Within r²SCAN, a neutral missing O atom in hexagonal Ca5Ir3O12 (P-62m, no. 189) (Wyck. 3f, frac. coords [0.8, 0, 0], O-rich regime) is found to have an unrelaxed formation energy E_f of 3.87 eV and a Δμ_tot of 0.2 μB. Within r²SCAN, a neutral missing Fe atom in tetragonal Fe4Ge (I4/m, no. 87) (Fe-rich limit) is found to have an unrelaxed formation energy E_f of 1.48 eV and a Δμ_tot of -1.9 μB. A neutral Rb vacancy in Rb2CdP2O7 (P21/c) (site 4e at 0.24 0.02 0.39, Rb-rich) was studied in r²SCAN, where its unrelaxed formation energy E_f equals 5.56 eV and its Δμ_tot equals 1 μB. A neutral B vacancy in La6BO6N3 (Cmcm) (B-rich) was studied in r²SCAN, where its unrelaxed formation energy E_f equals 8.27 eV. Within r²SCAN, a neutral missing F atom in hexagonal Sr4Zn3F14 (P-62m, no. 189) (Wyckoff 2d, x = 1/3, y = 2/3, z = 0.5, fluorine-rich growth) (remark: Another defect let the crystal relax to a form that is 2 meV per atom lower, so the crystal is unstable at 0 K, and these numbers are for the undistorted form) is found to have an unrelaxed formation energy E_f of 5.72 eV and a Δμ_tot of 1 μB. A neutral missing Li atom in rhombohedral Li7TaO6 (R3, no. 146) (Wyck. 9b, frac. coords. 0.02 0.73 0.56, Li-rich environment) was studied in r²SCAN, where its unrelaxed formation energy E_f equals 4.87 eV and its Δμ_tot equals 1 μB. Within r²SCAN, a neutral missing O atom in tetragonal Bi2O2Se (I4/mmm, no. 139) (O-rich limit) is found to have an unrelaxed formation energy E_f of 3.65 eV and a Δμ_tot of 0.0 μB. A neutral B vacancy in BaB2S4 (Cc) (site 4a at 0.31 0.13 0.59, B-rich) was studied in r²SCAN, where its unrelaxed formation energy E_f equals 4.74 eV and its Δμ_tot equals 1 μB. A neutral Li vacancy in Li6Zr6HCl18 (P1) (site 1a at 0.88 0.07 0.63, Li-rich) was studied in r²SCAN, where its unrelaxed formation energy E_f equals 2.45 eV and its Δμ_tot equals 1 μB. A neutral missing Pd atom in orthorhombic PdSn3 (Cmce, no. 64) (Pd-rich limit) was studied in r²SCAN, where its unrelaxed formation energy E_f equals 1.75 eV and its Δμ_tot equals 0.0 μB. Within r²SCAN, a neutral missing S atom in rhombohedral AgInS2 (R-3m, no. 166) (S-rich limit) is found to have an unrelaxed formation energy E_f of 2.44 eV and a Δμ_tot of 0.0 μB. A neutral Zn vacancy in ZnAl2O4 spinel (Fd-3m) (Zn-rich) was studied in r²SCAN, where its unrelaxed formation energy E_f equals 7.64 eV and its Δμ_tot equals 2 μB. A neutral missing Ti atom in orthorhombic Ba2LaTi3O9 (Cmmm, no. 65) (Wyckoff 4j, x = 0, y = 0.17, z = 0.5, titanium-rich growth) was studied in r²SCAN+U, where its unrelaxed formation energy E_f equals 8.23 eV. A neutral missing Te atom in rhombohedral K4NdDy3Te8 (R-3m, no. 166) (Wyck. 18h, x/a = 0.16, y/b = 0.84, z/c = 0.1, Te-rich chemical potentials) was studied in r²SCAN+rVV10, where its unrelaxed formation energy E_f equals 4.51 eV. Within r²SCAN, a neutral Mn vacancy in Mn4GaGeC2 (P-6m2) (site 2g at 0 0 0.34, Mn-rich) is found to have an unrelaxed formation energy E_f of 1.90 eV and a Δμ_tot of -2.4 μB. Within r²SCAN+rVV10, a neutral missing Ni atom in orthorhombic TaNi2Te2 (Pnma, no. 62) (4c site (0.1, 0.25, 0.19), under Ni-rich conditions) is found to have an unrelaxed formation energy E_f of 1.50 eV and a Δμ_tot of 0.0 μB. A neutral Ba vacancy in BaY2Zn3 (P4/mmm) (Ba-rich) was studied in r²SCAN, where its unrelaxed formation energy E_f equals 1.74 eV. Within r²SCAN, a neutral missing Ge atom in rhombohedral ScFe6Ge4 (R-3m, no. 166) (6c site (0, 0, 0.13), under Ge-rich conditions) is found to have an unrelaxed formation energy E_f of 2.26 eV and a Δμ_tot of 1 μB. A neutral missing Sn atom in hexagonal Fe3SnGe2 (P6/mmm, no. 191) (Sn-rich limit) was studied in r²SCAN, where its unrelaxed formation energy E_f equals 1.80 eV and its Δμ_tot equals 0.4 μB. A neutral missing Cr atom in Cu3Au-type CrPt3 (Cr-rich limit) was studied in r²SCAN, where its unrelaxed formation energy E_f equals 1.90 eV and its Δμ_tot equals 3.8 μB. A neutral S vacancy in orthorhombic GeS (Pnma) (S-rich) was studied in r²SCAN+rVV10, where its unrelaxed formation energy E_f equals 2.83 eV and its Δμ_tot equals 0.0 μB. A neutral missing Si atom in hexagonal Ba2NiSi3 (P-62m, no. 189) (silicon-rich environment, crystallographic site 6k at (x, y, z) = (0.22, 0.54, 0.5)) was studied in r²SCAN, where its unrelaxed formation energy E_f equals 1.79 eV and its Δμ_tot equals 0.0 μB. A neutral missing Ga atom in hexagonal Ti2Ga (P6_3/mmc, no. 194) (Ga-rich limit) was studied in r²SCAN, where its unrelaxed formation energy E_f equals 3.91 eV and its Δμ_tot equals -4.1 μB. A neutral Se vacancy in stannite Cu2CdGeSe4 (I-42m) (Se-rich) was studied in r²SCAN, where its unrelaxed formation energy E_f equals 3.09 eV and its Δμ_tot equals 0.0 μB.